DFT results

Q: What does r²SCAN+rVV10 give for C2/m Ta2Te3 (20-1) on a Pm-3m MgPd (110) substrate?
A: The work of separation is 0.990 J/m², the shortest interatomic distance across the interface is 2.77 Å and the CPD is 0.651 eV.

Task: estimate the r²SCAN+rVV10 result for I4/mmm NbGa3 (001) on a Fm-3m TiC (100) substrate.
Answer: work of separation 2.33 J/m², shortest interatomic distance across the interface 2.04 Å and CPD -0.236 eV

Task: estimate the r²SCAN+rVV10 result for P-3m1 SnS2 (0001) on a P42/mmc PtS (110) substrate.
Answer: work of separation 0.438 J/m², shortest interatomic distance across the interface 2.34 Å and interface dipole Δ -0.802 eV

Task: estimate the r²SCAN+rVV10 result for Fm-3m Ag (111) on a Pm-3m AuZn (111) substrate.
Answer: work of separation 2.14 J/m², shortest interatomic distance across the interface 2.59 Å and CPD 0.01 eV